cubic Ni27CrSi26 (space group Pm-3m) / r2SCAN / unit cell volume (Z = 1) 592.4 Å³
monoclinic TaTbO4 (space group C2/c) / r2SCAN / unit cell volume (Z = 4) 296.6 Å³ / volume per atom 12.36 Å³
rhombohedral Cu3NaO2 (space group R-3m) / PBEsol / unit cell volume (hexagonal axes) 257.4 Å³ / number of formula units Z 3 / volume per atom 14.30 Å³
A15 IrCr3 / PBEsol / unit cell volume (Z = 2) 96.85 Å³
tetragonal Al6Zn2Ca (space group P4/mmm) / r2SCAN / unit cell volume 159.1 Å³ / number of formula units Z 1 / volume per atom 17.68 Å³
tetragonal Mg2SiS4 (space group I-42m) / r2SCANh / unit cell volume 328.0 Å³ / number of formula units Z 2
In4AlP4Sb (space group Cm) / r2SCAN / unit cell volume 527.2 Å³ / number of formula units Z 2 / volume per atom 26.36 Å³
orthorhombic MnYbNaO3 (space group Cmcm) / r2SCAN+U / unit cell volume 390.0 Å³ / number of formula units Z 4
Pd2MoO4 (space group P2/c) / r2SCAN / unit cell volume (Z = 2) 174.4 Å³ / volume per atom 12.46 Å³
trigonal S (space group P3121) / MACE-MPA-0+D3(BJ) (machine-learned potential) (remark: doubtful: it relaxed to a cell whose proportions differ from the given one's by over 8%) / unit cell volume (3 atoms) 81.11 Å³ / volume per atom 27.04 Å³
orthorhombic SrKSb (space group Pnma) / r2SCAN+rVV10 / unit cell volume (12 atoms) 470.8 Å³
trigonal SnSiO4 (space group P-3m1) / rigid-ion Morse (force field) / unit cell volume (12 atoms) 267.4 Å³
cubic Ti2SrBaO6 (space group Fm-3m) / MACE-MPA-0 (machine-learned potential) / unit cell volume 508.0 Å³ / number of atoms in the cell 40
orthorhombic Au8TaZr (space group Cmmm) / SOGGA / unit cell volume 343.2 Å³ / number of atoms in the cell 20
monoclinic Zr4S5SeTe2 (space group Pm) / r2SCAN+D3(BJ) / unit cell volume (12 atoms) 309.2 Å³
Cs2In7Bi (space group P-4m2) / r2SCAN / unit cell volume 338.0 Å³ / number of atoms in the cell 10 / volume per atom 33.80 Å³
monoclinic Co2Ca2CP2 (space group C2/m) / r2SCAN / unit cell volume 217.3 Å³ / number of formula units Z 2
cubic AlF3 (space group Pm-3m) / PET-MAD-S 1.6 (machine-learned potential) / unit cell volume (4 atoms) 46.61 Å³
VTe2 (space group P-3m1) / BEEF-vdW (remark: doubtful: it relaxed to a cell whose proportions differ from the given one's by over 8%) / unit cell volume 82.18 Å³ / number of atoms in the cell 3
rhombohedral U3K3GeS8 (space group R-3m) / r2SCAN+rVV10 / unit cell volume (hexagonal axes) 1232 Å³ / number of atoms in the cell 45
BiRhTe (space group Pca21) / r2SCAN / unit cell volume (Z = 4) 283.3 Å³ / volume per atom 23.61 Å³
orthorhombic Pb4Ta3Zr3 (space group Amm2) / PBE / unit cell volume 448.0 Å³ / number of atoms in the cell 20
tetragonal RuTiSr2O6 (space group I4/mmm) / PBEsol / unit cell volume 236.5 Å³ / number of formula units Z 2
layered CoLiO2 / PET-OMat-S (machine-learned potential) / unit cell volume (hexagonal axes, 12 atoms) 97.61 Å³ / volume per atom 8.134 Å³
orthorhombic AlZr3N (space group Cmcm) / r2SCAN / unit cell volume 349.8 Å³ / number of atoms in the cell 20
cubic PbCoNb (space group F-43m) / HSE06 / unit cell volume (Z = 4) 213.6 Å³ / volume per atom 17.80 Å³
cubic HfRu2Si (space group Fm-3m) / r2SCANh / unit cell volume (16 atoms) 230.6 Å³
rhombohedral RhNaF6 (space group R-3) / SevenNet-0 (machine-learned potential) (remark: doubtful: it relaxed to a cell whose proportions differ from the given one's by over 8%) / unit cell volume (hexagonal axes, Z = 3) 380.2 Å³
orthorhombic BiIn4Cu2SbTe4 (space group C222) / r2SCAN0 / unit cell volume (24 atoms) 767.2 Å³
tetrataenite (FeNi) / PBE / unit cell volume (Z = 1) 22.62 Å³
tetragonal Zn4SeS2Te (space group I-4) / Stillinger-Weber (force field) / unit cell volume 365.0 Å³ / number of formula units Z 2 / volume per atom 22.81 Å³
BaMgB2O5 (space group C2) / HSE12s / unit cell volume 236.2 Å³ / number of formula units Z 2 / volume per atom 13.12 Å³